Calculated properties

| Compound | System | Functional | Remark | Result |
|---|---|---|---|---|
| a-TeO (atomic ratio Te:O = 33.3:66.7) | H at the O position (H_{O}), averaged over sites | hybrid DFT (HSE06) | this method missed its lab check; a learned potential made the glass | vertical charge transition level above the VBM, charge 0 to +1 0.42 eV; unrelaxed charge transition level, energy below E_CBM, 0 → +1 in the 0 geometry 3.49 eV; vertical charge transition level above the VBM, charge 0 to -1 3.11 eV; unrelaxed charge transition level, energy below E_CBM, 0 → -1 in the 0 geometry 0.81 eV; vertical charge transition level above the VBM, charge -1 to 0 0.83 eV; unrelaxed charge transition level, energy below E_CBM, -1 → 0 in the -1 geometry 3.10 eV |
| amorphous SrTiO3 | interstitial Ag, mean over sites | hybrid DFT (HSE06) | this method missed its lab check; a learned potential made the glass; often inside a band | vertical charge transition level above the VBM, charge +2 to +3 -0.50 eV; unrelaxed charge transition level, energy below E_CBM, +2 → +3 in the +2 geometry 5.35 eV; vertical charge transition level above the VBM, charge +1 to +2 -0.24 eV; unrelaxed charge transition level, energy below E_CBM, +1 → +2 in the +1 geometry 5.09 eV; vertical charge transition level above the VBM, charge 0 to -1 4.87 eV; unrelaxed charge transition level, energy below E_CBM, 0 → -1 in the 0 geometry -0.06 eV |
| a-SiNO (atomic ratio Si:N:O = 40:40:20) | P at the O position (P_{O}), averaged over sites | hybrid DFT (HSE06) | this method missed its lab check in oxides; a learned potential made the glass; often inside a band | vertical charge transition level above the VBM, charge 0 to +1 0.06 eV; unrelaxed charge transition level, energy below E_CBM, 0 → +1 in the 0 geometry 4.71 eV |
| a-HfO (atomic ratio Hf:O = 33.3:66.7) | S at the O position (S_{O}), averaged over sites | hybrid DFT (HSE06) | this method missed its lab check; a learned potential made the glass; only 2 of 6 sites gave a value | vertical charge transition level above the VBM, charge +2 to +1 5.22 eV; unrelaxed charge transition level, energy below E_CBM, +2 → +1 in the +2 geometry 0.35 eV |
| a-HfSiNO (atomic ratio Hf:Si:N:O = 18.2:18.2:18.2:45.5) | Os at the Hf position (Os_{Hf}), averaged over sites | hybrid DFT (HSE06) | this method missed its lab check in oxides; a learned potential made the glass | vertical charge transition level above the VBM, charge +2 to +1 2.13 eV; unrelaxed charge transition level, energy below E_CBM, +2 → +1 in the +2 geometry 2.26 eV; vertical charge transition level above the VBM, charge +1 to 0 2.88 eV; unrelaxed charge transition level, energy below E_CBM, +1 → 0 in the +1 geometry 1.51 eV; vertical charge transition level above the VBM, charge 0 to +1 0.89 eV; unrelaxed charge transition level, energy below E_CBM, 0 → +1 in the 0 geometry 3.49 eV |
| a-NbO (atomic ratio Nb:O = 28.6:71.4) | H at the O position (H_{O}), averaged over sites | hybrid DFT (HSE06) | this method missed its lab check; a learned potential made the glass | vertical charge transition level above the VBM, charge 0 to +1 2.77 eV; unrelaxed charge transition level, energy below E_CBM, 0 → +1 in the 0 geometry 1.54 eV |
| a-LaSiO (atomic ratio La:Si:O = 18.2:18.2:63.6) | holes trapped by the film itself, averaged over sites | hybrid DFT (HSE06) | this method missed its lab check; a learned potential made the glass | vertical charge transition level above the VBM, charge +1 to 0 2.90 eV; unrelaxed charge transition level, energy below E_CBM, +1 → 0 in the +1 geometry 2.94 eV |
| a-Si3N4 | Ti interstitial (Ti_{i}), averaged over sites | hybrid DFT (HSE06) | this method missed its lab check in oxides; a learned potential made the glass; only 2 of 6 sites gave a value | vertical charge transition level above the VBM, charge +2 to +1 3.10 eV; unrelaxed charge transition level, energy below E_CBM, +2 → +1 in the +2 geometry 1.07 eV |